Computed values

rhombohedral TiZrNSe in #160 by LDA (VWN) => electronic density of states near the Fermi level (within about 0.2 eV) 0.564 states/eV per atom, average Fermi velocity 4.052 10⁵ m/s
tetragonal Rh2LaAsP in #107 by GGA-PBEsol => electronic density of states near the Fermi level (within about 0.2 eV) 0.731 states/eV per atom, G_Hill 44.00 GPa, aggregate Young's modulus Y (VRH) 116.8 GPa, elastic tensor component C11 230.8 GPa, elastic tensor component C12 89.57 GPa, elastic tensor component C13 94.28 GPa
trigonal In2AuNi in #164 by GGA-PBEsol => electronic density of states near the Fermi level (within about 0.2 eV) 0.423 states/eV per atom, average Fermi velocity 8.552 10⁵ m/s, G_Hill 28.16 GPa, aggregate Young's modulus Y (VRH) 77.34 GPa, elastic tensor component C11 122.5 GPa, elastic tensor component C12 90.52 GPa
tetragonal IrNiRu in #107, on the lattice of RuNiCu by TM => electronic density of states near the Fermi level (within about 0.2 eV) 1.221 states/eV per atom, average Fermi velocity 3.999 10⁵ m/s
TaIrTiAl in F-43m by MS2 (remark: not the ground state) => electronic density of states near the Fermi level (within about 0.2 eV) 0.438 states/eV per atom, average Fermi velocity 2.486 10⁵ m/s, spin polarization near E_F 1.74 %, highest spin moment of any atom 1.659 Bohr magnetons
tetragonal Sn2Pd2Y in #139 by WC => electronic density of states near the Fermi level (within about 0.2 eV) 0.523 states/eV per atom
monoclinic TaZr3Si4 in #6 by GGA-PBEsol => electronic density of states near the Fermi level (within about 0.2 eV) 0.398 states/eV per atom, G_Hill 102.2 GPa, aggregate Young's modulus Y (VRH) 254.2 GPa, Poisson's ratio ν_H in the Hill approximation 0.244, polycrystalline longitudinal elastic wave velocity v_l 6.529 km s⁻¹, transverse wave speed c_T in a polycrystalline solid 3.799 km s⁻¹
orthorhombic Pd2Nb in #71, +2.4% biaxial strain in the (001) plane by GGA-PBEsol => electronic density of states near the Fermi level (within about 0.2 eV) 0.641 states/eV per atom, average Fermi velocity 5.238 10⁵ m/s, total energy per atom referenced to zero strain 20.97 meV per atom, average in-plane stress (tensile positive) 8.812 GPa
SrMg2CuGa in I4mm, on the lattice of SrMg2AuGa by HSE => electronic density of states near the Fermi level (within about 0.2 eV) 0.571 states/eV per atom
cubic HfScSrBaO6 in #216 by AM05 => electronic density of states near the Fermi level (within about 0.2 eV) 0.648 states/eV per atom
MoAu2Cu in P4mm by r²SCAN => electronic density of states near the Fermi level (within about 0.2 eV) 0.528 states/eV per atom, direction-averaged ω_p 5.139 eV, in-plane Drude plasma frequency 5.760 eV, c-axis unscreened plasma energy 3.586 eV, directionally averaged resistivity–mean free path product 11.09 10⁻¹⁶ Ω m², basal-plane ρλ 9.018 10⁻¹⁶ Ω m²
V2Pt in Fmmm, (001) surface, 5.9 Å film by MGGAC => electronic density of states near the Fermi level (within about 0.2 eV) 1.254 states/eV per atom